Q: What does r2SCAN+rVV10 give for Cs2HgGeO4 [C2]?
A: The unit-cell volume is 309.4 Å³ and the number of atoms in the cell is 16.

Task: estimate the optB88-vdW result for LaLuN2 [P4/mmm].
Answer: volume of the conventional unit cell (Z = 1) 65.27 Å³